DFT results

* Bi₂STeF₂ (P3m1, no. 156): rVV10 (remark: without LO-TO splitting) top optical phonon 252 cm⁻¹
* Sr3Al2As4 (Pnnm): r²SCAN+rVV10 energy of formation -1.15 eV per atom
* Ba6NiIn2 (P21/c): r²SCAN nearest neighbours (Ba–Ni) 3.02 Å, nearest neighbours (Ba–In) 3.56 Å
* SrPd9Ga2 (I41/amd): r²SCAN colour CIELAB (L*) 79, colour CIELAB (a*) 0.00, colour CIELAB (b*) 3, colour CIELAB (C*) 3
* RhLiP₂O₇ (P2₁, no. 4): r²SCAN electron density of states mass 2.6 m_e, effective density of conduction states at 300 K 1e+20 per cm³, distance to the next conduction band 0.30 eV, hole mass 9.2 m_e, hole density of states mass 11 m_e, effective density of valence states at 300 K 8.7e+20 per cm³
* CrAgTl₂Cl₆ (C2/m, no. 12): HSE06 sizes of the largest moments within atomic spheres (Cr) 2.78 μB
* α-Al₄SiC₄(101̄0) with a bcc W(110) overlayer: r²SCAN+rVV10 with HSE06 band edges (remark: this method failed a lab check: a barrier's change between two metals on one substrate) electron barrier 0.76 eV, hole barrier 1.17 eV
* MgScRhSn (F-43m): r²SCAN volume 18.5 Å³ per atom